Computed values

| Formula | Space group | Theory | B_RPA [GPa] |
|---|---|---|---|
| HfPd₇As₂ | I4/mmm | the RPA on the bulk modulus (on r2SCAN's orbitals) | 166.9 |